First-principles data

formula, space group, case, theory, remark, Seebeck coefficient at 300 K (doping 1e+18 per cm³) [μV/K], Seebeck coefficient at 300 K (doping 1e+19 per cm³) [μV/K], Seebeck coefficient at 300 K (doping 1e+20 per cm³) [μV/K], Seebeck coefficient at 300 K (doping 1e+21 per cm³) [μV/K]
Cs3AuGe4, Pmmn, electrons, HSE06 with spin–orbit coupling, -, -502, -306, -129, -28
K2Pb2Ge2O7, "P-3, no. 147", n-type carriers, r2SCAN with spin–orbit coupling, -, -495, -299, -126, -44
Sr3TeSe2, "P-3m1, no. 164", positive charge carriers (holes), HSE06 with spin–orbit coupling, -, 427, 237, 91, 29
TlAs2O6, P-31m, holes, r2SCAN with spin–orbit coupling, -, 678, 481, 288, 126
SrAs3, "C2/m, no. 12", n-type carriers, r2SCAN with spin–orbit coupling, "The undoped crystal's own electrons and holes change the coefficient by 10 μV/K or more up to 10²⁰ per cm³ at 300 K, up to 10²⁰ at 600 K and up to 10²⁰ at 900 K, and the second set's often at heavier doping and lower temperature too. Those values, of which some even have their sign reversed, hang on the overlap, and on giving electrons and holes the same relaxation time. r2SCAN can close a real gap", 16, 14, -13, -36
YAg3Te3, R-3, holes, r2SCAN with spin–orbit coupling, -, 339, 161, 86, 31
CsH2PO4, "P21, no. 4", positive charge carriers (holes), r2SCAN with spin–orbit coupling, "The holes are so heavy that they may hop rather than move in bands, which the calculation assumes", 753, 555, 357, 162
AuAlSe2, "P42/m, no. 84", positive charge carriers (holes), HSE06 with spin–orbit coupling, -, 511, 315, 137, 34